tetragonal SrNi₄Si (P4/nmm, no. 129) by r2SCAN -> cell volume V 199.2 Å³, number of atoms in the cell 12
beta-lithium aluminide (Fd-3m, no. 227) by AM05 -> cell volume V 253.4 Å³, number of formula units Z 8, volume per atom 15.84 Å³
orthorhombic YPtAl (Pnma, no. 62) by MACE-MPA-0 (machine-learned potential) -> cell volume V 238.6 Å³, number of formula units Z 4
trigonal Li₃TlN (P3m1, no. 156) by r2SCAN+rVV10 -> cell volume V 142.7 Å³, number of formula units Z 2
monoclinic ScNbS₄ (P2/c, no. 13) by PBEsol -> cell volume V 244.8 Å³, number of formula units Z 2
Na2LiGaF6 (Fm-3m) by SevenNet-0 (machine-learned potential) -> cell volume V (40 atoms) 479.1 Å³
tetragonal Rh₂BeSi (P4/mmm, no. 123) by r2SCAN -> cell volume V 46.24 Å³, number of formula units Z 1
Ga5As4Sb (Cm) by PET-OMAD-S+D3(BJ) (machine-learned potential) -> cell volume V 460.0 Å³, number of atoms in the cell 20
tetragonal MnAl (manganese aluminum) (P4/mmm, no. 123) by r2SCAN -> cell volume V (Z = 1) 26.75 Å³
monoclinic K₄MnO₃I₂ (C2/m, no. 12) by r2SCAN -> cell volume V (Z = 4) 1242 Å³
wurtzite aluminum antimonide (P6₃mc, no. 186) by PBEsol -> cell volume V 116.5 Å³, number of formula units Z 2
Li2Pd2Cu (I4/mmm) by r2SCAN -> cell volume V 134.6 Å³, number of atoms in the cell 10, volume per atom 13.46 Å³